With r²SCAN+U+rVV10, we obtain for CoSn₂O₆ [Pbcn] a net moment of 0.0 μB/atom.

With r²SCAN+U+rVV10, we obtain for CeAg₂CuCl₈ [P1̄] a net moment of 0.0 μB/atom.

With r²SCAN+rVV10, we obtain for Hf₃Zn₅ [Cmmm] a net moment of 0.0 μB/atom.

Calculations on Au₂AsP₂ [C2/m] with r2SCAN yield a net moment of 0.0 μB/atom.

With PBEsol, we obtain for Fe₃AlSi₂ [P4/mmm] a net moment of 0.0 μB/atom.

Calculations on PrYO₂ [R3̄m] with LDA yield a net moment of 0.5 μB/atom.

With PBE, we obtain for Ni₂Mo₃O₈ [P6₃mc] (remark: in its own antiferromagnetic order) a net moment of 0.0 μB/atom.

With PBEsol, we obtain for Co₄AgRu₅ [P4/mmm] (under uniaxial strain of +1% in the [100] direction) (remark: doubtful) a net moment of 0.4 μB/atom.

Calculations on UPdSb [P6₃/mmc] with r2SCAN yield a net moment of 1.0 μB/atom.

Calculations on PdAu₂Be₃ [P3̄m1] with r2SCAN yield a net moment of 0.0 μB/atom.

With r²SCAN+rVV10, we obtain for orthorhombic SrCuO₂ (under uniaxial strain of +2% in the [010] direction) a net moment of 0.2 μB/atom.

With PBEsol, we obtain for BaVAs2O8 [C2/m] (at 10 GPa) a net moment of 0.1 μB/atom.

Calculations on SrTiPt [P4/nmm] with r2SCAN yield a net moment of 0.0 μB/atom.

Calculations on MnZn₂P₂ [P3̄m1] with r²SCAN+rVV10 yield a net moment of 0.0 μB/atom.

With r²SCAN+rVV10, we obtain for Tl2Sc2UTe6 [C2/m] a net moment of 0.0 μB/atom.

With r2SCAN, we obtain for titanium orthosilicate (TiSiO₄) [Cmmm] a net moment of 0.0 μB/atom.

Calculations on Fe3V5O16 [P2] with r²SCAN+U yield a net moment of 0.1 μB/atom.

With r2SCAN, we obtain for Sc₄Zr₂Nb₄GeC₈ [R3̄m] a net moment of 0.0 μB/atom.

With r²SCAN+rVV10, we obtain for TiTa₂Se₄ [C2/m] (remark: the magnetic order is undecided) a net moment of 0.2 μB/atom.

With HSEsol, we obtain for Na₂Ba₃H₄SBr₂ [I4/mmm] a net moment of 0.0 μB/atom.

Calculations on MnZnSe₂ [P4̄m2] with LDA yield a net moment of 0.0 μB/atom.

With r2SCAN, we obtain for ScNb₄Fe₅ [P4/mmm] (ε = +2.4% along [100], all other strain components zero) a net moment of 0.4 μB/atom.

With r2SCAN, we obtain for MgCoRhGe [F4̄3m] a net moment of 0.0 μB/atom.

With r²SCAN+U+rVV10, we obtain for Cu2AlBr6 [C2/m] a net moment of 0.0 μB/atom.